Simulation summary

compound & space group & system & theory & adsorption energy of O by HSE06+D4 [eV] \\
\hline
Sc3MgAg4 & R-3m & (01-18)-oriented surface & the study of adsorption in HSE06+D4 (starting from r²SCAN's structures) & -2.988 \\